Simulation summary

InGa5N6 [P3m1] by r²SCAN => cell volume V 144.5 Å³, number of formula units Z 1
Y₂BiNbO₇ [Imma, #74] by GGA-PBE => unit cell volume 620.1 Å³, number of atoms in the cell 44
SiC [Imm2, #44] by GFN1-xTB (tight binding) => unit cell volume (8 atoms) 97.06 Å³
Ti2Ta2NbRu5 [P4/mmm] by r2SCAN+SOC => unit-cell volume 153.1 Å³, number of atoms in the cell 10
In₂Ga₂AlAs₅ [I4̄m2, #119] by PET-OMat-S (machine-learned potential) => volume of the unit cell (20 atoms) 519.5 Å³
gillespite (BaFeSi₄O₁₀) by PBE+U => unit cell volume 953.0 Å³, number of formula units Z 4
TaV₃S₄Se₄ [P3m1, #156] by r2SCAN+D3(BJ) (remark: doubtful) => cell volume 233.1 Å³, number of formula units Z 1
In₈PAs₅Sb₂ [R3m, #160] by GGA-PBEsol => unit-cell volume (hexagonal axes) 1411 Å³, number of atoms in the cell 48
Sc₂Hf₆Zr [C2/m, #12] by r²SCAN => volume of the conventional unit cell (18 atoms) 412.2 Å³, volume per atom 22.90 Å³
NaCo₅CrS₇ [P3m1, #156] by r²SCAN => unit cell volume (Z = 1) 251.3 Å³, volume per atom 17.95 Å³
Ba₄LiAg₃P₄ [Imm2, #44] by GGA-PBEsol => unit cell volume 597.9 Å³, number of atoms in the cell 24
IrNi₃Ge₂Si₂ [Pm, #6] by GGA-PBE => unit-cell volume 218.0 Å³, number of formula units Z 2
MnZnTe2 [P-4m2] by MACE-MPA-0 (machine-learned potential) => conventional cell volume (4 atoms) 125.0 Å³, volume per atom 31.25 Å³
TiIrSi₂ [Pmc2₁, #26] by optPBE-vdW => unit cell volume (8 atoms) 116.5 Å³
rocksalt PbSe [Fm3̄m, #225] by r2SCAN-L => volume of the conventional unit cell 237.7 Å³, number of atoms in the cell 8
PbTi₂SiO₈ [P3m1, #156] by GGA-PBEsol => volume of the unit cell 290.4 Å³, number of formula units Z 1
Mn₃FeNi₂ [P4/mmm, #123] by HSE (remark: doubtful: it relaxed to a cell whose proportions differ from the given one's by over 8%) => volume of the unit cell 81.03 Å³, number of atoms in the cell 6
Fe₂Pt₃Co₃ [P4̄m2, #115] by PET-OMat-S (machine-learned potential) => volume of the unit cell 103.7 Å³, number of formula units Z 1
Ta₂Pt [I4/mcm, #140] by vdW-DF-cx => unit cell volume 208.7 Å³, number of formula units Z 4
Ga3VO7 [R3m] by r2SCAN+rVV10 => volume of the conventional unit cell (hexagonal axes, 33 atoms) 388.6 Å³
GeC₃O₈ [C2, #5] by r²SCAN => conventional cell volume (Z = 2) 212.6 Å³
Ru₃AlSn₂ [P3̄m1, #164] by r²SCAN => unit-cell volume (6 atoms) 92.04 Å³
Ba₂HfPtO₆ [Fm3̄m, #225] by r2SCAN-L => conventional cell volume (40 atoms) 551.8 Å³
CdZn5Se6 [P3m1] by PET-OMAD-S (machine-learned potential) => conventional cell volume (Z = 1) 279.4 Å³
GaAl₂Bi₃ [Imm2, #44] by GGA-PBEsol => cell volume 382.6 Å³, number of atoms in the cell 12
Ag2ZnPbS4 [I-4] by PBE0-1/3 => unit-cell volume 379.7 Å³, number of atoms in the cell 16
YbNi₂P₂ [Fmmm, #69] by MACE-MPA-0 (machine-learned potential) => volume of the conventional unit cell 280.1 Å³, number of formula units Z 4
La₂HgGe₂ [P4/mbm, #127] by r²SCAN => unit cell volume 263.7 Å³, number of atoms in the cell 10, volume per atom 26.37 Å³
NaCaBi [F-43m] by PET-OMat-S+D3(BJ) (machine-learned potential) => unit cell volume (Z = 4) 405.7 Å³, volume per atom 33.81 Å³
Hf₃TiO₈ [Immm, #71] by GGA-PBEsol => cell volume 286.4 Å³, number of formula units Z 2
Hf₄Zr₁₅N₂₀ [P3̄m1, #164] by r²SCAN => unit cell volume 476.2 Å³, number of atoms in the cell 39
Ba₂PdH₄ [I4/mmm, #139] by GGA-PBEsol => unit-cell volume 237.0 Å³, number of atoms in the cell 14